Computed values

[r2SCAN meta-GGA] CaTbCuSe2S (space group Cmcm, No. 63) (remark: 4f levels left out): energy above hull (E_hull) = 4 meV atom⁻¹, theoretical density = 5.65 g/cm3
[HSE06 hybrid DFT] Cs4PCl (space group R-3m, No. 166): calculated VBM–CBM gap = 0.5 eV
[r2SCAN meta-GGA] FeSb2O6 (space group P42/mnm, No. 136): theoretical density = 6.36 g/cm3, signed distance to the hull of all other phases (positive above) = 16 meV atom⁻¹, cohesive energy per atom = 4.53 eV/atom, electronic density of states at the Fermi level N(EF) = 0.18 per eV per atom
[r2SCAN meta-GGA] BiCuIO6 (space group C2/c, No. 15): electron effective mass along b = 5.3 m_e, effective electron mass along a* = 5.9 m_e, me* along c = 15 m_e
[r2SCAN meta-GGA] BiInTeO6 (space group P312, No. 149): calculated Eg (direct) = 2.70 eV
[HSE06 hybrid DFT] Ge-I, As_Ge-V_Ge associate: net spin moment at charge 0 = 1 μ_B, net spin moment at charge -2 = 1 μ_B, net spin moment at charge -3 = 0 μ_B
[r2SCAN+SOC] Fr2Ag3Cl5 (space group C2/m, No. 12): effective mass of electrons = 0.38 m_e
[r2SCAN+rVV10] Sr4Be2Sb2S3(01-14) (space group P-3m1, No. 164): specific surface energy = 0.6 J m⁻²